Q: What does r²SCAN give for Co₄Nb₅P₄ (space group No. 87)?
A: The mean Bader basin volume (Nb) is 13.8 Å³, the mean Bader basin volume (Co) is 10.4 Å³ and the mean Bader basin volume (P) is 15.3 Å³.

Q: What does r²SCAN give for AlPd₂ (space group No. 62)?
A: The states at the Fermi level per eV per atom of its element (Pd 4d) is 0.26 and the states at the Fermi level per eV per atom of its element (Al 3p) is 0.40.